First-principles data

When Ba3PbZr2O9 in P-3m1, No. 164 is calculated with MACE-MPA-0 (machine-learned potential), the polycrystalline shear modulus in the Voigt-Reuss-Hill approximation is 71.85 GPa, the isotropic Young's modulus in the Voigt–Reuss–Hill (VRH) scheme is 182.5 GPa, the elastic constant C11 is 225.9 GPa, the elastic constant C12 is 83.29 GPa, the elastic constant C13 is 87.96 GPa and the elastic constant C33 is 221.3 GPa.

We ran r2SCAN with HSE06 band edges on Zr5Si3 on BeTe(110) (remark: this method failed a lab check: a barrier's change between two contacts on one III–V crystal; this method failed a lab check: a barrier's change between two nitrides or other such compounds on Si or Ge) and found that its n-type Schottky barrier height is 1.31 eV and its p-type Schottky barrier height is 1.09 eV.